First-principles data

Within PBEsol, Cd$_3$HgS$_2$Se$_2$ [R3m] is found to have a unit cell volume (hexagonal axes) of 639.8 Å³, a number of atoms in the cell of 24 and a volume per atom of 26.66 Å³.
Pt$_3$B$_2$ [R$\bar{3}$c] was studied in PET-OMAD-S (machine-learned potential), where its volume of the conventional unit cell (hexagonal axes) equals 362.8 Å³ and its number of atoms in the cell equals 30.
Sr$_2$LaNi$_4$O$_8$ [Amm2] was studied in PBE+U, where its unit cell volume equals 414.0 Å³ and its number of formula units Z equals 2.
Within r²SCAN+rVV10, GeBi$_2$SeTe$_3$ [R3m] is found to have a unit-cell volume (hexagonal axes) of 655.9 Å³ and a number of atoms in the cell of 21.
Within r²SCAN+rVV10, YIrTe [F$\bar{4}$3m] is found to have a cell volume of 275.2 Å³ and a number of formula units Z of 4.
Within PBEsol, KInO$_2$ [R$\bar{3}$m] is found to have a conventional cell volume (hexagonal axes, 12 atoms) of 202.8 Å³.
Bi$_2$InSbSe$_6$ [Pm] was studied in PBEsol, where its unit cell volume (10 atoms) equals 285.0 Å³ and its volume per atom equals 28.50 Å³.
Within PET-MAD-S 1.6 (machine-learned potential), fcc lanthanum metal is found to have a cell volume of 144.9 Å³ and a number of atoms in the cell of 4.